Task: estimate the DFT (r2SCAN) result for BeLaGe (P-6m2).
Answer: magnetization M 0.2 μB per atom

Q: What does DFT (r2SCAN) give for NbVC (P3m1)?
A: The stiffness matrix element C13 is 123.2 GPa, the stiffness matrix element C33 is 433.1 GPa, the stiffness matrix element C44 is 66.41 GPa, the in-plane Drude plasma frequency is 2.701 eV, the direction-averaged ρλ is 23.83 10⁻¹⁶ Ω m² and the basal-plane ρλ is 25.60 10⁻¹⁶ Ω m².

Task: estimate the PET-OMAD-S (machine-learned potential) result for Al2InP2As (I-4m2).
Answer: stiffness matrix element C44 44.96 GPa, Voigt-Reuss-Hill Poisson ratio ν_VRH 0.292, estimated Vickers hardness (empirical correlation) 5.198 GPa, longitudinal sound velocity v_l (polycrystalline) 5.623 km s⁻¹, S-wave velocity of the polycrystalline material 3.046 km s⁻¹ and θ_D^el 356.9 K

Q: What does DFT (r2SCAN) give for As4Te3S (C2/c)?
A: The ε_∞ is 10.60.

Q: What does r²SCAN with the coupling to phonons give for Cd2BaGe2 (I4/mmm)?
A: The electronic specific heat coefficient γ calculated with r2SCAN is 2.90 mJ/(mol K²).

Task: estimate the DFT (r2SCAN) result for InZnLa (P6_3/mmc).
Answer: heat of formation -0.6 eV atom⁻¹

Task: estimate the optB86b-vdW result for ZrGeTe (P4/nmm).
Answer: magnetization M 0.0 μB per atom

Task: estimate the DFT (r2SCAN) result for tantalum dihydride (Fm-3m).
Answer: magnetization M 0.0 μB per atom